DFT results

We ran PET-OMAD-S (machine-learned potential) on La5Ag4Sn [P4/mmm] (remark: doubtful: it relaxed to a cell whose proportions differ from the given one's by over 8%) and found that its minimum optical phonon frequency ω_min at the Γ point (imaginary modes negative) is 26.59 cm^-1.
When Ag4MnSO3 [P-3m1] is calculated with r2SCAN+rVV10, the atomic volume is 17.3 A^3/atom.
When C14H8Mn2MoN12 [P-1] is calculated with r2SCAN+rVV10, the electron m* (∥ a) is 1.6 m_0, the conduction-band effective mass 9° off the ac-plane normal is 4.1 m_0 and the me* (⊥ ab) is 48 m_0.
We ran r2SCAN with spin–orbit coupling on ZnRhKH6 [P312] and found that its r2SCAN band gap with spin-orbit coupling is 2.22 eV.
When AgLaBaS3 [Pnma] is calculated with r2SCAN+rVV10, the nearest-neighbour bond length d(Ag–S) is 2.52 Å, the nearest-neighbour bond length d(La–S) is 2.89 Å and the nearest-neighbour bond length d(Ba–S) is 3.14 Å.
We ran r2SCAN+U on UTl2RbI6 [R3] and found that its Rb-site Vzz is 1.02 ×10²¹ V/m², its asymmetry parameter η of the Rb EFG tensor is 0.00, its absolute value of the nuclear quadrupole coupling constant of rubidium is 3.28 MHz and its highest nuclear quadrupole resonance frequency of rubidium is 1.64 MHz.
When SnV2P3O12 [C2] is calculated with r2SCAN+U, the energy above the convex hull is 54 meV atom⁻¹, the crystallographic density Dx is 3.56 g/cm3 and the formation energy with SOC is -2.404 eV per atom.
When Au3AsS3 [R3c] is calculated with r2SCAN, the C11 is 49.1 GPa, the C12 is 26.4 GPa, the C13 is 29.9 GPa, the C33 is 44.7 GPa, the C44 is 14.1 GPa and the C14 is 2.0 GPa.
We ran PET-OMat-S+D3(BJ) (machine-learned potential) on barium metatantalate [Pbam] and found that its minimum optical phonon frequency ω_min at the Γ point (imaginary modes negative) is 50.47 cm^-1.
When AlTi2O4 [I-4] is calculated with r2SCAN+U, the atomic volume is 10.6 A^3/atom.
We ran HSE06 on BOYS [R-3] and found that its calculated Eg^dir is 6.47 eV and its calculated band gap in the presence of spin-orbit coupling is 6.44 eV.
When iron digermanide [I4/mcm] (u: 5.9, double counting: fixed, bands: pbesol, kelvin: 600) is calculated with PBEsol+DMFT at 600 K with U = 5.9 eV and a fixed double counting, the magnetic-ion share of the DMFT DOS at the gap edge where that share is smaller (0 if gapless or if a wide band sets the gap) is 0.00 %.
We ran r2SCAN on Ga3Pd2RhHf3 [P-6] and found that its CIELAB lightness L* is 78, its CIE 1976 a* coordinate is 2, its b* is 1 and its chroma C* is 2.
We ran r2SCAN+rVV10 on a-C0.57H0.43 (density 1.752 g/cm³) (remark: a learned potential made the glass; this method failed its lab check; its conductivities tend to be low) and found that its harmonic (Allen-Feldman) thermal conductivity at 600 K is 1.29 W m⁻¹ K⁻¹.
We ran r2SCAN on Sn3Pt2Sc3 [P-62m] and found that its σ_abs/V for a small spherical nanoparticle in water at λ = 400–700 nm is 15 μm²/μm³ and its σ_abs/V for a small spherical nanoparticle in water at λ = 700–1350 nm is 4.5 μm²/μm³.
When CaRuB4 [Cmmm] is calculated with r2SCAN, the shear modulus is 177 GPa, the Young's modulus is 411 GPa, the Poisson's ratio (μ) is 0.16, the crystallographic density Dx is 5.04 g/cm3, the bulk modulus under hydrostatic loading is 201 GPa and the universal elastic anisotropy (AU) is 0.02.